4H-SiC, (Sc_{Si}–Oᵢ) defect complex / HSE06 / binding energy (positive if they attract) (Sc_Si(0) + O_i(+1) → Sc_Si–O_i(+1)) 1.45 eV / binding energy (positive if they attract) (Sc_Si(0) + O_i(0) → Sc_Si–O_i(0)) 1.57 eV / binding energy (positive if they attract) (Sc_Si(-1) + O_i(0) → Sc_Si–O_i(-1)) 0.88 eV / binding energy (positive if they attract) (Sc_Si(-1) + O_i(-2) → Sc_Si–O_i(-3)) 0.10 eV
diamond cubic Si (Fd3̄m), (Zn_{Si}–Naᵢ) defect complex / r2SCAN / binding energy (positive if they attract) (Zn_Si(-1) + Na_i(+1) → Zn_Si–Na_i(0)) 0.81 eV / binding energy (positive if they attract) (Zn_Si(-2) + Na_i(+1) → Zn_Si–Na_i(-1)) 1.12 eV